Calculated properties

When Sr3Ce(CO3)3(PO4) (R3m) is measured, the density is 3.81 g/cm³ (daqingshanite-(Ce), trigonal, single crystal, directly measured, natural mineral). When rhombohedral Sr3Ce(CO3)3(PO4) (#160) is calculated with r2SCAN+U, the energy above hull is 5 meV/atom and the density is 4.15 g/cm³.